When barium strontium zirconium oxide (BaSrZr2O6) (Fm-3m, cubic) is calculated with SevenNet-l3i5 (machine-learned potential), the volume of the unit cell is 604.1 Å³ and the number of formula units Z is 4.